Formula; Symmetry; System; Functional; E_vac − E_VBM [eV]
orthorhombic PtF4(010); Fdd2; top layer a half layer of F, then a half layer of F and Pt, from the bulk band edges; DFT (r2SCAN); 10.70
tetragonal SrBi2Ta2O9(001); I4/mmm; top layer SrO, then 2 O, from the bulk band edges; DFT (r2SCAN); 4.16
monoclinic BaTiS4(001); C2/c; 8.3 Å slab; r2SCAN+D3(BJ); 5.34
T-La2CuO4(103); I4/mmm; top layer a half layer of O, then O and La, from the bulk band edges; DFT (r2SCAN); 4.58
hexagonal SrAs(10-10); P-62m; top layer Sr, then 2 As, Sr and Sr2As2, from the bulk band edges; r2SCAN+rVV10; 3.10
triclinic Rb4Fe2S5(110); P-1; top layer Rb, then 2 Rb, from the bulk band edges; hybrid DFT (HSE06); 4.19
AgBiS2; R-3m; (10-14) surface, ending in AgBiS2 over AgBiS2, from the bulk band edges; hybrid DFT (HSE06); 4.72
orthorhombic MgNb2S4(100); Pnnm; top layer 2 S, then MgNb2, from the bulk band edges; DFT (r2SCAN); 4.80
SrMgB2O5; P21/c; (10-1) surface, ending in half a plane of Sr over Mg, O, O, O, B4O4, O, O, O, Mg and 2 Sr, from the bulk band edges; hybrid DFT (HSE06); 5.83
orthorhombic Cd2ZnSe2S(100); Imm2; -; r2SCAN+rVV10; 6.00
tetragonal MgHg2CdTe4(001); I-42m; top layer a half layer of Hg, then 2 Te, from the bulk band edges; r2SCAN+rVV10; 5.33
GeAs2Te4; R-3m; (0001) surface; r2SCAN+D4; 4.85
Ga3B2P3Sb2; R3m; (11-20) surface, 5.6 Å film; DFT (r2SCAN); 5.01
monoclinic BaSn2O3(111); C2/c; top layer Sn, then Ba, from the bulk band edges; hybrid DFT (HSE06); 4.09
Bi2GeO5; Cmc21; (310) surface, ending in O over O, from the bulk band edges; hybrid DFT (HSE06); 7.30
RbVP2S7; C2; (001) surface, ending in half a plane of Rb over S, from the bulk band edges; hybrid DFT (HSE06); 5.07